Simulation summary

compound; symmetry; theory; remark; energy relative to the C222 ordering [meV per atom]
Mg2CdHg2Te5; F222; CAM-B3LYP; doubtful: it includes the strain energy of another functional's geometry; -2.686